Calculated properties

Compound & Space group & System & Theory & Remark & Result & lab value \\
\hline
FeCo7Rh2 & P-1 & - & r2SCAN + spin-orbit coupling & - & magnetic polarization J (spin only) 1.78 T & - \\
Y5Rh2Au & I4/mcm & - & DFT-r2SCAN & - & shear modulus G 18.2 GPa; elastic modulus 50.5 GPa; negative ratio of transverse to axial strain 0.39; density 7.22 g/cm3; B 72.9 GPa; universal anisotropy factor A_U 0.27 & - \\
Ta4NiGa & P4/mcc & - & DFT-r2SCAN & - & average volume per atom 16.2 Å³ per atom & - \\
BaTaSe3 & P63/mmc & - & r2SCAN+rVV10 & - & unscreened free-carrier plasma energy ħω_p 2.33 eV; smallest principal value of unscreened ħω_p 1.61 eV; lowest plasmon energy 1.19 eV; extent of the optically clear region above the plasmon energy 0.00 eV; solar absorptance at zero transmittance 68 %; visible transmittance T_vis at a film thickness of 10 nm 44 % & - \\
Ag5F2 & C2/m & - & DFT-r2SCAN & - & bare plasma frequency ω_pl 4.56 eV; Fermi-surface rms average of v_F 8.80 ×10⁵ m/s; ρλ 21.9 ×10⁻¹⁶ Ω m²; lowest plasma frequency ω_p 2.38 eV; ω_p,max 6.34 eV; resistivity scaling figure of merit ρλ for the best axis 11.8 ×10⁻¹⁶ Ω m² & - \\
Sc3Ir4Sn & R-3m & - & DFT-r2SCAN & - & vibrational contribution to the free energy at 50 K 30 meV per atom; vibrational contribution to the free energy at 100 K 26 meV per atom; vibrational contribution to the free energy at 200 K 6 meV per atom; vibrational contribution to the free energy at 298 K -24 meV per atom; vibrational contribution to the free energy at 600 K -161 meV per atom; vibrational contribution to the free energy at 1000 K -402 meV per atom & - \\
Mg3BeN2O & P4/mmm & - & AFQMC & - & cohesive energy per atom 4.441 eV/atom & - \\
orthorhombic Cu2SnTe3(010) on a tetragonal InGaSb2(112) [zincblende (110)] substrate & - & - & r2SCAN+rVV10 & - & minimum distance across the interface d_min 2.54 Å; interface dipole Δ -0.01 eV & - \\
L12 TiCo3 & Pm-3m & neutral Co vacancy, Co-rich & DFT-r2SCAN & - & E_f (unrelaxed) 1.79 eV; change in total magnetization -1.2 Bohr magnetons & - \\
CaZrSb2 & R3m & - & DFT-HSE06 & - & calculated VBM–CBM gap 0.00 eV & - \\
ThCr2Si2-type NpCo2Si2 & - & - & DFT-r2SCAN & - & calculated E_g (with SOC) 0.00 eV & - \\
YRhZn & Cmcm & - & DFT-r2SCAN & - & CIE L* 75; CIELAB a* 3; colour coordinate b* 2; C*_ab 3 & - \\
CuAuF6 & P21/c & T = 300 K & DFT-r2SCAN & - & phononic part of the thermal conductivity 4.8 W/(m K); monoisotopic lattice thermal conductivity 4.8 W/(m K); κ_L at 100 nm grain size 4.0 W/(m K); lattice thermal diffusivity α_L 1.8 mm²/s; heat capacity at constant volume (C_v) 2.66 MJ/(m³ K); anharmonic phonon linewidth as a percentage of phonon frequency (weighted by heat capacity) 3.5 & - \\
Cs2LiNbSe4 & Fddd & - & r2SCAN+rVV10 & - & Li NQCC (absolute value) 0.045 MHz; frequency of the uppermost Li NQR line 0.023 MHz; V_zz at the Nb nucleus 1.20 ×10²¹ V/m²; Nb-site field-gradient asymmetry parameter 0.85; Nb NQCC (absolute value) 9.27 MHz; frequency of the uppermost Nb NQR line 1.45 MHz & - \\
Tm6UO12 & R-3 & V_{O} center, 18f (0.03, 0.22, 0.4) & r2SCAN with HSE06 band edges & further charges may be stable & zero-phonon line for hole capture in charge state +1 2.25 eV; Franck-Condon shift d_FC for capture of a hole by a center of charge +1 0.73 eV; average phonon energy for hole capture in charge state +1 77 meV; lower bound on the Huang–Rhys factor S for hole capture in charge state +1 9.5; classical hole capture barrier from the configuration coordinate diagram (initial charge +1) 0.80 eV; peak emission energy E_em for hole capture at charge +1 (if radiative) 1.52 eV & - \\
FeMoF5 & C2/c & - & r2SCAN+U & - & T_C 45 K; mean-field ordering temperature 73 K; Curie-Weiss temperature θ_CW -81 K; magnon bandwidth 14 meV; spin wave stiffness D 110 meV Å²; micromagnetic exchange constant 0.43 pJ/m & - \\
Zn2SnS4 & I-42m & - & DFT-r2SCAN & - & bulk elastic modulus 42 GPa & - \\
Na2ScPuSe4 & P2/m & - & r2SCAN+rVV10 shifted to the HSE06 gap & - & calculated absorption onset relative to the band gap 0.27 eV; direct absorption onset at α = 10 μm⁻¹ 2.43 eV; α at 589 nm (direct transitions only) 6.0 per μm; maximum theoretical PV efficiency for a 0.5-micrometer-thick absorber (direct absorption only) 23.5 % & - \\
P-6m2 NbN(10-10) on Pnnm CuSe2(101) & - & - & r2SCAN+rVV10 & - & work of separation W_sep 0.50 J/m^2; minimum distance across the interface d_min 1.92 Å; work function of NbN minus that of CuSe2 0.30 eV & - \\
Pd2ZnAl8 & C2/m & - & DFT-r2SCAN & - & Zn NQCC (absolute value) 8.26 MHz; frequency of the uppermost Zn NQR line 2.44 MHz & - \\
boehmite (AlO(OH)) & Cmc21 & - & r2SCAN+rVV10 & - & density 3.14 g/cm3; energy above the lowest-energy combination of other phases 14 meV per atom; cohesive energy per atom 5.48 eV/atom & AlO(OH) (diaspore, Pnma): density = 3.38 g/cm³ (X-ray density from cell) \\
SrTiGeO5 & P21/c & p-type transport & r2SCAN + spin-orbit coupling & - & maximum S²σ/τ at 300 K 18 ×10¹⁰ W/(m K² s); maximum S²σ/τ at 600 K 26 ×10¹⁰ W/(m K² s); maximum S²σ/τ at 900 K 27 ×10¹⁰ W/(m K² s) & - \\
ZrTiO4 & P21212 & - & DFT-r2SCAN & - & electronic dielectric constant 5.65; ionic permittivity 67.3; optical refractive index 2.38; linear birefringence 0.141; optical reflectivity at photon energies below E_g 0.166; electronic polarizability 9.90 Å³ per formula unit & ZrTiO4 (Pbcn): refractive index = 2.2 (film, at 500 nm) \\
CaMn2P2 & P-3m1 & - & DFT-r2SCAN & - & Mn NQCC (absolute value) 6.28 MHz; frequency of the uppermost Mn NQR line 1.69 MHz; V_zz at the P nucleus -0.69 ×10²¹ V/m²; P-site field-gradient asymmetry parameter 0.83 & - \\
FrK2Sc(PO4)2 & P-3m1 & - & DFT-r2SCAN & - & average volume per atom 15.0 Å³ per atom & - \\
Y3LuB4 & Cm & - & DFT-HSE06 & - & lowest zone-center optical phonon frequency (negative if imaginary) 113.5 cm⁻¹ & - \\
Ni(NO3)2 & Pa-3 & - & DFT-HSE06 & - & calculated VBM–CBM gap 5.27 eV & - \\
Ba2PdO3 & Immm & electrons in the conduction band & HSE06 + spin-orbit coupling & - & maximum PF/τ at 300 K with a Seebeck coefficient of at least 100 μV/K in magnitude 15 ×10¹⁰ W/(m K² s) & - \\
Si2N2O & Cmc21 & O on N's site next to a vacancy of N & DFT-HSE06 & v_N(0) can rearrange into a lower defect; v_N can rearrange into a lower defect & association energy for Fermi level in the middle of the gap (positive if bound) 1.91 eV; association energy for neutral defects (positive if bound) 3.27 eV & - \\
V7S8 & P-1 & at 300 K & DFT-r2SCAN & - & κ_L along a 7.9 W/(m K); lattice thermal conductivity κ_l in the b direction 7.7 W/(m K); c-axis phonon thermal conductivity k_ph 9.8 W/(m K) & - \\
cubic AgBr(100) on a tetragonal Pb2ZrTiO6(110) [perovskite (100)] substrate & - & - & r2SCAN+rVV10 with HSE06 band edges & - & valence band discontinuity ΔE_v (positive if higher in AgBr) 0.907 eV & - \\
ScInSeS & R3m & - & DFT-r2SCAN & - & Fröhlich coupling constant α for electrons 1.50; electron-polaron binding energy E_b 37 meV; polaron effective mass m*_p (electron) 0.75 mₑ; hole polaron coupling constant (Froehlich alpha) 1.15; h⁺ polaron binding energy 28 meV; polaron-renormalised hole mass 0.43 mₑ & - \\